Calculated properties

Q: What does PBE0 give for V2O(PO4) in C2/c?
A: The conventional cell volume is 356.2 Å³, the number of atoms in the cell is 32 and the volume per atom is 11.13 Å³.

Q: What does PET-OMat-S (machine-learned potential) give for Fe2Ir4Au3 in C2/m?
A: The unit cell volume is 272.4 Å³, the number of formula units Z is 2 and the volume per atom is 15.13 Å³.